Calculated properties

crystal & space group & theory & result \\
\hline
MnIn$_4$SnS$_8$ & R3m & r2SCAN & rms vibrational amplitude of sulfur in the c direction at 298 K 0.106 angstrom; u$_{rms}$,⊥c(S, 298 K) 0.104 angstrom \\
Rb$_2$(NH$_3$)$_2$C$_2$ & C2/m & r2SCAN & rms vibrational amplitude of N in the a direction at 298 K 0.184 angstrom; root mean square displacement (RMSD) of N along the crystallographic b axis at 298 K 0.178 angstrom; rms vibrational amplitude of nitrogen in the c direction at 298 K 0.175 angstrom; rms vibrational amplitude of H in the a direction at 298 K 0.217 angstrom; root mean square displacement (RMSD) of H along the crystallographic b axis at 298 K 0.203 angstrom; rms vibrational amplitude of hydrogen in the c direction at 298 K 0.210 angstrom \\
Er$_3$CrS$_6$ & Pnnm & r2SCAN & rms vibrational amplitude of Er in the a direction at 298 K 0.082 angstrom; root mean square displacement (RMSD) of Er along the crystallographic b axis at 298 K 0.081 angstrom; rms vibrational amplitude of erbium in the c direction at 298 K 0.068 angstrom; rms vibrational amplitude of Cr in the a direction at 298 K 0.073 angstrom; root mean square displacement (RMSD) of Cr along the crystallographic b axis at 298 K 0.071 angstrom; rms vibrational amplitude of chromium in the c direction at 298 K 0.073 angstrom \\
Bi6RuO12 & P-1 & r2SCAN & rms vibrational amplitude of O in the a direction at 298 K 0.117 angstrom; root mean square displacement (RMSD) of O along the crystallographic b axis at 298 K 0.116 angstrom; rms vibrational amplitude of oxygen in the c direction at 298 K 0.115 angstrom \\